First-principles data

When KGeTe2 [P-421c] is calculated with GGA-PBEsol, the net magnetization is 0.00 Bohr magnetons per atom.